Computed values

When the (0001) surface of TbH2Br [R-3m] (ending in Br over Tb) is calculated with r2SCAN+rVV10, the surface energy γ is 0.13 J/m².

We ran PET-OMAD-S (machine-learned potential) on Mg2AuIn [P4/mmm] and found that its lowest optical phonon frequency at Γ (imaginary shown as negative) is 62.34 cm-1.

We ran r2SCAN+SOC on elemental silicon [No. 12] and found that its magnitude of the valence-band spin splitting is 0.00 meV, its spin-splitting parameter α of the valence band is 0.00 eV Å, its conduction-electron spin splitting is 0.00 meV and its conduction-band spin-splitting coefficient α is 0.00 eV Å.

We ran r2SCAN on CdMg4O5 [I4/mmm] and found that its a-axis lattice constant is 3.080 Å, its lattice parameter c is 21.68 Å, its density is 4.677 g/cm³ and its average nearest-neighbor distance is 2.079 Å.

We ran r2SCAN on Ga4Au3AgSr2 [No. 115] and found that its density of states at the Fermi level is 0.42 per eV per atom.

We ran r2SCAN on Zr3Al [Pm-3m] and found that its pressure coefficient of the highest-frequency mode is 4.4 cm-1/GPa, its Gruneisen parameter of the highest phonon mode is 1.82, its minimum of −∂ln ω_i/∂ln V over modes with ω_i ≥ 50 cm-1 is 0.98 and its B_0 is 102 GPa.

We ran r2SCAN on NiCu3V12 [No. 139] and found that its density is 7.027 g/cm³, its average nearest-neighbor distance is 2.470 Å, its a-axis lattice constant is 4.953 Å, its lattice parameter c is 16.58 Å and its average distance from the V site to its 12 nearest neighbors is 2.650 Å.

We ran r2SCAN on ZrAgHoS4 [No. 74] and found that its electron density-of-states effective mass is 0.42 m0, its effective density of states for electrons at T = 300 K is 6.9e+18 cm⁻³, its energy difference between the first and second conduction bands is 0.24 eV, its m_h is 0.57 m0, its hole DOS mass m_dh is 0.74 m0 and its effective density of states in the valence band at 300 K is 1.6e+19 cm⁻³.

When CrNaP2Se6 [No. 5] is calculated with r2SCAN+rVV10, the Bader volume averaged over Na sites is 8.8 Å³, the Bader volume averaged over Cr sites is 11.3 Å³, the Bader volume averaged over P sites is 15.0 Å³ and the Bader volume averaged over Se sites is 31.6 Å³.

When CrSn2O6 [P42/mnm] (-2.4% uniaxial strain along [110], other dimensions held) is calculated with r2SCAN, the average nearest-neighbor distance is 1.934 Å, the d_min(O–first shell) is 1.867 Å and the maximum first-shell bond length around oxygen is 2.091 Å.

We ran r2SCAN with HSE06 band edges on the point defect V(Zn) in ZnHgS2 [No. 8] (site 2a: 0.75 0 0.24) (remark: further charges may be stable) and found that its ZPL position for hole capture by a center of charge +1 is 0.82 eV and its classical NMP hole-capture barrier (initial charge state +1) is 0.01 eV.

We ran r2SCAN on In9Zn2Sr3 [No. 71] and found that its Drude plasma energy ħΩ_p is 3.99 eV, its root-mean-square Fermi velocity is 6.68 ×10⁵ m/s, its figure of merit ρ_0λ is 22.1 ×10⁻¹⁶ Ω m², its lowest Drude plasma frequency is 3.83 eV, its Drude plasma energy (maximum over directions) is 4.17 eV and its figure of merit ρλ along the optimal transport axis is 20.0 ×10⁻¹⁶ Ω m².

We ran r2SCAN+rVV10 on GeI2O6F2 [P21] and found that its calculated electronic band gap is 4.19 eV.

When CuZr4Si4 [No. 12] is calculated with r2SCAN, the interband ε_2 averaged over 800–2500 nm is 30.

When PdTa4 [No. 87] (external pressure of 10 GPa) is calculated with r2SCAN+SOC, the DOS near E_F (about ±0.2 eV) is 0.825 states/eV per atom.

When the 4f7/2 core orbital of iridium in alpha-Sn4Ir is calculated with HSE06, the binding energy relative to the Fermi level is 59.55 eV.

When InAg2 [No. 63] is calculated with r2SCAN, the 4d-projected local density of states at the Fermi level per eV per silver atom is 0.047, the 5s-projected local density of states at the Fermi level per eV per indium atom is 0.11 and the 5p-projected local density of states at the Fermi level per eV per indium atom is 0.40.

When Pd5TlAs [P4/mmm] is calculated with r2SCAN, the imaginary part of the interband dielectric function at 0.5 eV is 30, the imaginary part of the interband dielectric function at 0.75 eV is 48, the imaginary part of the interband dielectric function at 1 eV is 63, the imaginary part of the interband dielectric function at 1.25 eV is 45, the imaginary part of the interband dielectric function at 1.5 eV is 36 and the imaginary part of the interband dielectric function at 2 eV is 26.

We ran r2SCAN on MgLa2Ba [No. 99] and found that its cell volume per atom is 40.3 A^3/atom.

We ran r2SCAN+rVV10 with HSE06 band edges on a tetragonal K2MgH4(001)/cubic Ge(100) stack and found that its valence band offset ΔE_v (positive if lower in Ge) is -3.60 eV and its conduction band offset ΔE_c (positive if lower in Ge) is 0.329 eV.

We ran HSE06 on In2TlRbBr4 [No. 10] and found that its calculated smallest valence-to-conduction band separation at the same k-point is 2.51 eV, its calculated E_g^SOC is 2.32 eV and its calculated lowest direct bandgap including spin-orbit interaction is 2.34 eV.

When mobile holes (h⁺) in ZnSr2SbP [No. 36] is calculated with HSE06+SOC, the thermoelectric power (TEP) at 600 K with doping of 1e+18 per cubic centimetre is 432 μV/K, the thermoelectric power (TEP) at 600 K with doping of 1e+19 per cubic centimetre is 244 μV/K and the thermoelectric power (TEP) at 600 K with doping of 1e+20 per cubic centimetre is 93 μV/K.

When the point defect V(S) in HfKS2F [No. 11] (Wyckoff 2e, fractional coordinates (0.66, 0.25, 0.37), defect formation energy minimized over allowed chemical potentials) is calculated with r2SCAN with HSE06 band edges (remark: further charges may be stable), the formation energy at the VBM for charge state +2 is -2.65 eV.

We ran r2SCAN on ScCoAl4 [Pmma] and found that its 3d-projected local density of states at the Fermi level per eV per scandium atom is 0.72, its 3d-projected local density of states at the Fermi level per eV per cobalt atom is 0.52 and its 3p-projected local density of states at the Fermi level per eV per aluminum atom is 0.11.

We ran r2SCAN+SOC on electron carriers in VCaSbO6 [No. 163] and found that its thermoelectric power (TEP) at 300 K with doping of 1e+18 per cubic centimetre is -586 μV/K, its thermoelectric power (TEP) at 300 K with doping of 1e+19 per cubic centimetre is -389 μV/K, its thermoelectric power (TEP) at 300 K with doping of 1e+20 per cubic centimetre is -202 μV/K and its thermoelectric power (TEP) at 300 K with doping of 1e+21 per cubic centimetre is -49 μV/K.

When half-Heusler IrZrAs is calculated with r2SCAN, the electron Fröhlich coupling constant is 0.114, the polaron binding energy for electrons is 3.1 meV, the effective mass of the electron polaron is 0.11 m0, the Fröhlich polaron coupling constant for holes is 0.248, the hole polaron binding energy is 6.7 meV and the hole polaron effective mass is 0.52 m0.

When MoWPt4Si6 [Pm] is calculated with LDA, the DOS near E_F (about ±0.4 eV) is 0.222 states/eV per atom.

We ran LAK on TiSi3NbC5 [No. 156] (remark: doubtful: it includes the strain energy of another functional's geometry) and found that its heat of formation is -0.14 eV atom⁻¹.

When TaMo7 [Pmmm] is calculated with r2SCAN, the Drude plasma energy ħΩ_p is 7.52 eV, the root-mean-square Fermi velocity is 8.36 ×10⁵ m/s, the figure of merit ρ_0λ is 7.67 ×10⁻¹⁶ Ω m², the lowest Drude plasma frequency is 7.32 eV, the Drude plasma energy (maximum over directions) is 7.64 eV and the figure of merit ρλ along the optimal transport axis is 7.43 ×10⁻¹⁶ Ω m².

We ran HSE06 on InSn [P-6m2] (1 + 1 superlattice) and found that its cell volume per atom is 27.1 A^3/atom.

We ran r2SCAN+D3(BJ) on a two-dimensional (2D) nanosheet of Hf2S3Se [No. 6] (thickness of 3 layers) and found that its cleaving energy is 0.35 J/m².

When Ni substituting for Co in CoPO4 [Pnma] (12.5% Ni) is calculated with HSE06 (remark: not the ground state), the calculated width of the largest electronic gap close to E_F is 2.149 eV, the calculated electronic gap between occupied and empty levels is 2.149 eV and the maximum local spin moment is 3.173 μB.